Simulation summary

CaZn2Sb2 [P-3m1], (11-20) surface, 6.6 Å film / PBE / surface electron affinity χ 3.65 eV
SnZrS4, ultrathin sheet / PBE / electron affinity χ 6.28 eV
ordered GeS1.5Se0.5, substitutional Te impurity at the S site (site 2 of 3) in a sheet, 1 in 18 / LDA (remark: doubtful) / electron affinity χ 5.87 eV
SnSSe, ultrathin sheet, two layers, turned 180°, Se over Se / r²SCAN+D3(BJ) (remark: doubtful) / electron affinity χ 5.54 eV
rhombohedral Al4C3(10-11), 8.7 Å film / PBEsol / surface electron affinity χ 2.88 eV
Ga3AlAs4 [R3m], (11-20) surface, 4.0 Å film / LDA / surface electron affinity χ 3.78 eV
Mg2SnBr6, sheet / HSE06 / electron affinity χ 3.19 eV
monoclinic ZnSiPAs(010) [Cc, No. 9], 11.6 Å film / HSE06@PBE / surface electron affinity χ 4.34 eV
Ge(001), 4.3 Å film, hydrogen-capped / LDA / surface electron affinity χ 3.39 eV
InGa2P2As, (100) thin film, about 8 Å thick (on the ordered crystal's own axes), with Sb for the outermost As / LDA / electron affinity χ 3.96 eV
rhombohedral YSbI6 [R3, No. 146], ultrathin sheet, 1 layer / PBE+D3(BJ) / surface electron affinity χ 3.48 eV
SnCdSe2, sheet, +3% uniaxial strain along a shortest lattice vector / r²SCAN+D3(BJ) (remark: doubtful) / electron affinity χ 4.17 eV
NiBr2, ultrathin sheet / PBE+D3(BJ) / electron affinity χ 5.15 eV
rhombohedral ordered InTe0.5Se0.5 [R3m, No. 160], ultrathin sheet, 1 layer / PW91 (remark: doubtful) / surface electron affinity χ 4.24 eV
monoclinic CaMgH4(100) [P21/m, No. 11], 11.5 Å film / PBE / surface electron affinity χ 3.20 eV
rhombohedral AgCoO2(11-20) [R-3m, No. 166], 8.5 Å film / r²SCAN0 (remark: doubtful: the step to a band edge, which was taken from another method's bands, may not hold here) / surface electron affinity χ 3.12 eV
rutile (TiO2), (110) surface plane, 13.0 Å film / LDA / surface electron affinity χ 5.69 eV [experimental value: TiO2 (rutile, P42/mnm): surface electron affinity = 4 eV]
rhombohedral ordered In0.5Ga0.5S [R3m, No. 160], ultrathin sheet, 4 layers / PBE+D3(BJ) (remark: doubtful) / surface electron affinity χ 5.51 eV
SiGe5C6 [P31m], (10-10) surface, 14.3 Å film / r2SCAN / surface electron affinity χ 4.23 eV
In2GaAsSb2 [P3m1], (11-20) surface, 9.0 Å film / PBE / surface electron affinity χ 3.93 eV
InB2N3, ultrathin sheet, +3% uniaxial strain in its plane, at right angles to a shortest lattice vector, other dimensions held / PBE / electron affinity χ 2.21 eV
Li2CuO2 [Immm], (010) surface, 7.4 Å film / r2SCAN / surface electron affinity χ 3.12 eV